beta1-Cu3Al [Fm-3m]
functional: r²SCAN
unit cell volume (Z = 4): 193.4 Å³

MgSrTe$_{2}$ [I$\bar{4}$2d, tetragonal]
functional: HSE06
unit cell volume: 585.9 Å³
number of formula units Z: 4

CuNb8Si2S16F6 [P-3m1]
functional: vdW-DF3-opt2
unit cell volume: 613.5 Å³
number of atoms in the cell: 33

Pb$_{4}$RuP$_{4}$ [P1, triclinic]
functional: HSE06
unit cell volume: 215.4 Å³
number of atoms in the cell: 9